| crystal | space group | theory | result |
|---|---|---|---|
| Ge5S2Se3 | R-3m, No. 166 | PBEsol | unit cell volume (hexagonal axes) 614.4 Å³; number of formula units Z 3 |
| Mg2SSe | P-4m2, No. 115 | PBEsol | cell volume V 98.66 Å³; number of formula units Z 1 |
| Hf3Te5S | P3m1, No. 156 | r2SCAN | unit cell volume (Z = 1) 277.1 Å³ |
| Cd4S3Se | P3m1 | PET-OMAD-S (machine-learned potential) | unit cell volume (8 atoms) 204.5 Å³ |
| BaGe2 | R-3m, No. 166 | optPBE-vdW | unit cell volume (hexagonal axes) 273.6 Å³; number of formula units Z 3; volume per atom 30.40 Å³ |
| BaSiTe3 | P-1, No. 2 | r²SCAN+rVV10 | cell volume (Z = 2) 356.5 Å³ |
| ThCoGa4 | Cmcm, No. 63 | PBEsol | volume of the conventional unit cell (24 atoms) 414.3 Å³ |
| TiMnPt2 | I4/mmm, No. 139 | r²SCAN+rVV10 | unit-cell volume 118.3 Å³; number of formula units Z 2 |
| HfPd2 | Fmmm, No. 69 | r²SCAN+SOC | conventional cell volume 201.7 Å³; number of formula units Z 4; volume per atom 16.81 Å³ |
| AlGaN2 | R-3m, No. 166 | optB88-vdW | cell volume (hexagonal axes) 109.6 Å³; number of formula units Z 3 |
| KPt2Zn2 | I4/mmm, No. 139 | r2SCAN | conventional cell volume 197.9 Å³; number of formula units Z 2 |
| Mg2Pd3Ga | P-3m1, No. 164 | OFR2 | unit cell volume 89.32 Å³; number of formula units Z 1 |
| Co2Ni2SiGe | Pm, No. 6 | PET-OMat-S (machine-learned potential) | conventional cell volume (12 atoms) 135.0 Å³; volume per atom 11.25 Å³ |
| hcp Ag | P63/mmc | revPBE+D3(BJ) | volume of the unit cell (2 atoms) 33.34 Å³ |
| Mg2ScO3 | Immm, No. 71 | r2SCAN | cell volume 120.8 Å³; number of formula units Z 2; volume per atom 10.07 Å³ |
| MgCdS2 | P3m1 | r²SCAN+D4 | unit cell volume (4 atoms) 95.11 Å³ |
| Ru2Ag3Cu3 | C2/m, No. 12 | r2SCAN | unit cell volume 227.0 Å³; number of formula units Z 2 |
| VMo3Ge4Si4 | Imm2, No. 44 | PBE | cell volume 343.9 Å³; number of formula units Z 2; volume per atom 14.33 Å³ |
| MoO3 | Cmcm | r²SCAN+rVV10 | volume of the unit cell 195.4 Å³; number of atoms in the cell 16; volume per atom 12.21 Å³ |
| alpha-GaAsO4 | P3121 | MACE-MPA-0 (machine-learned potential) | unit cell volume 272.5 Å³; number of formula units Z 3 |
| HfVN2 | Imm2 | PBEsol | unit cell volume (Z = 2) 81.28 Å³; volume per atom 10.16 Å³ |
| ZnSnO3 | Amm2 | PBEsol | unit cell volume (10 atoms) 166.7 Å³ |
| C5H2NBrCl4 | P1, No. 1 | r²SCAN+D4 | unit cell volume 242.1 Å³; number of formula units Z 1 |
| CaAg3Ga | I4mm, No. 107 | r²SCAN-L | unit cell volume (10 atoms) 213.0 Å³; volume per atom 21.30 Å³ |
| Rh6ZnP4 | P-6m2, No. 187 | r2SCAN | unit cell volume (11 atoms) 149.4 Å³ |
| GdFeCoNi3 | Amm2, No. 38 | r2SCAN | cell volume V 166.8 Å³; number of atoms in the cell 12 |
| NaPdAlF6 | P-31c, No. 163 | r2SCAN | conventional cell volume 227.2 Å³; number of formula units Z 2 |
| BaCu4S3 | Pnma | r2SCAN | cell volume V 584.3 Å³; number of formula units Z 4 |
| AlInGa2As3Sb | Amm2 | HSE03 | unit cell volume (16 atoms) 413.3 Å³; volume per atom 25.83 Å³ |
| Mg3Zn3GeO8 | C2/m, No. 12 | r2SCAN | unit cell volume 301.1 Å³; number of atoms in the cell 30 |
| LaPdAs | Cmcm, No. 63 | r2SCAN | unit cell volume 269.3 Å³; number of atoms in the cell 12 |
| TaMoRhPt | Pmmm, No. 47 | rev-vdW-DF2 | cell volume V 61.85 Å³; number of formula units Z 1 |